| Crystal | Space group | Functional | Result |
|---|---|---|---|
| FrAsS3 | Immm | r²SCAN+rVV10 | mean Bader charge (Fr) 0.84 e; mean Bader charge (As) 1.16 e; mean Bader charge (S) -0.67 e |
| TaAl | P21/m | r²SCAN | mean Bader charge (Ta) -0.22 e; mean Bader charge (Al) 0.22 e |
| MgHf2Au2 | P4/mbm | r²SCAN | mean Bader charge (Mg) 1.47 e; mean Bader charge (Hf) 1.60 e; mean Bader charge (Au) -2.34 e |
| La7Os4C9 | C2/m | r²SCAN | mean Bader charge (La) 1.58 e; mean Bader charge (Os) -0.18 e; mean Bader charge (C) -1.15 e |
| Sr4RuO6 | R-3c | r²SCAN | mean Bader charge (Sr) 1.56 e; mean Bader charge (Ru) 1.70 e; mean Bader charge (O) -1.32 e |
| LuCu3Al2 | Cmmm | r²SCAN | mean Bader charge (Lu) 1.64 e; mean Bader charge (Cu) -1.19 e; mean Bader charge (Al) 0.96 e |
| GdAu2Zn3 | P6/mmm | r²SCAN | mean Bader charge (Gd) 1.63 e; mean Bader charge (Au) -0.97 e; mean Bader charge (Zn) 0.10 e |
| CsDyCdTe3 | Cmcm | r²SCAN+rVV10 | mean Bader charge (Cs) 0.78 e; mean Bader charge (Dy) 1.80 e; mean Bader charge (Cd) 0.48 e; mean Bader charge (Te) -1.02 e |
| Sc6Zn3Al | P21/m | r²SCAN | mean Bader charge (Sc) 1.27 e; mean Bader charge (Zn) -1.82 e; mean Bader charge (Al) -2.16 e |
| Pr4Mg5Ge6 | Cmc21 | r²SCAN | mean Bader charge (Pr) 1.47 e; mean Bader charge (Mg) 1.51 e; mean Bader charge (Ge) -2.24 e |
| BaZn2(AsO4)2 | R-3 | r²SCAN | mean Bader charge (Ba) 1.70 e; mean Bader charge (Zn) 1.42 e; mean Bader charge (As) 2.77 e; mean Bader charge (O) -1.26 e |
| Ti2CuGa | P4/mmm | r²SCAN | mean Bader charge (Ti) 1.08 e; mean Bader charge (Cu) -1.15 e; mean Bader charge (Ga) -1.01 e |
| BaTa5O8 | P4/m | r²SCAN | mean Bader charge (Ba) 1.63 e; mean Bader charge (Ta) 1.80 e; mean Bader charge (O) -1.33 e |
| La3RuBi | P63/mmc | r²SCAN+rVV10 | mean Bader charge (La) 1.05 e; mean Bader charge (Ru) -1.47 e; mean Bader charge (Bi) -1.68 e |
| TlCoBr4 | P-1 | r²SCAN+U+rVV10 | mean Bader charge (Tl) 0.87 e; mean Bader charge (Co) 1.08 e; mean Bader charge (Br) -0.49 e |
| MnCu2Al3 | P4/mmm | r²SCAN | mean Bader charge (Mn) -0.60 e; mean Bader charge (Cu) -1.43 e; mean Bader charge (Al) 1.15 e |
| La2Y | Immm | r²SCAN | mean Bader charge (La) -0.11 e; mean Bader charge (Y) 0.22 e |
| NaAlP2O7 | P21/c | r²SCAN | mean Bader charge (Na) 0.90 e; mean Bader charge (Al) 2.63 e; mean Bader charge (P) 3.90 e; mean Bader charge (O) -1.62 e |
| K3AsS4 | Pnma | r²SCAN+rVV10 | mean Bader charge (K) 0.83 e; mean Bader charge (As) 1.20 e; mean Bader charge (S) -0.92 e |
| Pr3Si2 | P4/mbm | r²SCAN | mean Bader charge (Pr) 1.05 e; mean Bader charge (Si) -1.57 e |
| spinel CoRh2S4 | - | r²SCAN | mean Bader charge (Co) 0.87 e; mean Bader charge (Rh) 0.63 e; mean Bader charge (S) -0.54 e |
| Y5AgAu4 | P4/mmm | r²SCAN | mean Bader charge (Y) 1.71 e; mean Bader charge (Ag) -1.47 e; mean Bader charge (Au) -1.77 e |
| Sr4Ca | C2/m | r²SCAN | mean Bader charge (Sr) 0.30 e; mean Bader charge (Ca) -1.18 e |
| La4Pd5Pt2 | P2/m | r²SCAN | mean Bader charge (La) 1.56 e; mean Bader charge (Pd) -0.78 e; mean Bader charge (Pt) -1.19 e |